Computed values

HSE06 + spin-orbit coupling gives SnTeSe4 (P2/m) a Seebeck coeff. (intrinsic, 3rd most conductive direction, 300 K) of -81 μV K⁻¹, a Seebeck coeff. (intrinsic, 3rd most conductive direction, 600 K) of -13 μV K⁻¹ and a Seebeck coeff. (intrinsic, 3rd most conductive direction, 900 K) of -14 μV K⁻¹.

SevenNet-l3i5 (machine-learned potential) gives Re1 Ta5 (P4/mmm) an elastic constant C44 of 19.28 GPa, a Poisson's ratio (Voigt–Reuss–Hill average) of 0.446, a polycrystalline longitudinal sound velocity of 3.833 km s⁻¹, an aggregate shear-wave velocity V_S of 1.201 km s⁻¹ and a Debye temperature from elastic constants of 156.6 K.

r²SCAN predicts that the neutral Te_{i} defect in Cd5 Se4 Te1 (I-4) (30-atom cell) has a maximum displacement of a host atom from its unrelaxed position of 1.439 angstrom.

B1WC predicts that the Te_{Ge} defect in Ge1 Se2 (I-42d) (1 in 16) has a calculated maximum gap around the Fermi energy of 2.034 eV and a calculated energy gap between occupied and unoccupied states of 2.034 eV. Measurements on undoped Ge1 Se2 (amorphous, glass) find an optical gap of 2.24 eV (approximate).

PET-OMAD-S (machine-learned potential) predicts that Hf1 O4 Pb1 (Cmmm) has a frequency of the lowest Γ-point optical mode (negative values denote imaginary frequencies) of -46.43 cm^-1.

r2SCAN + spin-orbit coupling gives free holes in Cu2 Ga1 In1 Te4 (I-42m) (remark: The undoped crystal's own electrons and holes change the coefficient by 10 μV/K or more up to 10¹⁸ per cm³ at 300 K, up to 10¹⁹ at 600 K and up to 10²⁰ at 900 K, and the second set's often at heavier doping and lower temperature too. Those values, of which some even have their sign reversed, hang on the gap, and on giving electrons and holes the same relaxation time. r2SCAN usually makes a gap too narrow. HSE06 gives these bands a gap of 0.62 eV) a largest ratio of power factor to scattering time at 600 K with a thermopower of at least 100 μV/K in magnitude of 16 ×10¹⁰ W/(m K² s) and a largest ratio of power factor to scattering time at 900 K with a thermopower of at least 100 μV/K in magnitude of 38 ×10¹⁰ W/(m K² s).

r2SCAN+rVV10 gives K1 Rh1 Se2 (R-3m) a formation energy of -0.87 eV/atom.

r²SCAN gives the Au_{Pt} defect (12-fold site) in Pt5 Sn2 (P4/mmm) (1 in 20) an electronic density of states near the Fermi level (within about 0.4 eV) of 0.257 states/eV per atom.

r2SCAN with HSE06 band edges gives the Mg_{C} defect in cubic diamond (C) a (0/-) charge transition level above the VBM of 2.26 eV, a (0/-) charge transition level below the CBM of 3.05 eV, a (-/2-) charge transition level above the VBM of 3.14 eV and a (-/2-) charge transition level below the CBM of 2.16 eV.

BEEF-vdW gives the neutral H_{i} defect in As6 Ga5 In2 Sb1 (Cm) (42-atom cell, from the pure elements) (remark: doubtful: it includes the strain energy of another functional's geometry) a defect formation enthalpy ΔH_f of 1.94 eV.

HSE predicts that Cu2 Mg1 S2 Se2 Si1 (C2) has a calculated smallest direct gap of 2.48 eV, a calculated SOC-corrected band gap of 2.45 eV, a density of 4.07 g cm⁻³ and an energy above the lowest-energy combination of other phases of 8 meV/atom.

r²SCAN gives Au1 O1 Se1 Y1 (P4/nmm) a nearest-neighbour Y–O distance of 2.25 angstrom, a shortest Au–Au bond length of 2.77 angstrom and a nearest-neighbour Au–Se distance of 2.85 angstrom.